DFT results

Nb$_{2}$MoB$_{2}$ (P4/mbm) by PBEsol → unit cell volume 119.9 Å³, number of atoms in the cell 10
NbTaTi$_{2}$Si$_{4}$ (Pmm2) by PET-MAD-S 1.6 (machine-learned potential) → unit cell volume 121.9 Å³, number of atoms in the cell 8
K2MnCl6 (Fm-3m) by r2SCAN+U → unit cell volume (Z = 4) 915.5 Å³
MoNi$_{2}$Si$_{2}$ (P4/mbm) by MACE-MPA-0 (machine-learned potential) → unit cell volume (10 atoms) 120.4 Å³
BeS (P42/mnm) by r2SCAN → unit cell volume (8 atoms) 121.1 Å³
CuPt-ordered Ga$_{0.5}$Al$_{0.5}$As by GFN1-xTB (tight binding) → unit cell volume (hexagonal axes) 273.8 Å³, number of atoms in the cell 12, volume per atom 22.82 Å³
HfZrSi2O8 (I-4m2) by PBE → unit cell volume 267.0 Å³, number of atoms in the cell 24
CsCl-type KCl by PET-MAD-S 1.6 (machine-learned potential) → unit cell volume (2 atoms) 53.54 Å³
Al$_{2}$SSe$_{2}$ (P-3m1) by r2SCAN+rVV10 → unit cell volume 103.6 Å³, number of atoms in the cell 5
Pd7GaAs2 (I4/mmm) by PBEsol → unit cell volume 310.7 Å³, number of formula units Z 2
Lu$_{3}$ZrN$_{4}$ (Pm-3m) by r2SCAN → unit cell volume (8 atoms) 102.7 Å³
ReGa (P3m1) by r2SCAN → unit cell volume (Z = 2) 60.36 Å³, volume per atom 15.09 Å³
NiAg (P-6m2) by MACE-MPA-0 (machine-learned potential) → unit cell volume (Z = 1) 29.16 Å³
LiVF$_{3}$ (R3c) by r2SCAN → unit cell volume (hexagonal axes, Z = 6) 324.0 Å³
Ni$_{2}$AuIn$_{4}$ (R-3m) by PBEsol → unit cell volume (hexagonal axes) 406.0 Å³, number of formula units Z 3
Hf$_{3}$TaPd$_{2}$ (P4mm) by r2SCAN → unit cell volume (Z = 1) 112.9 Å³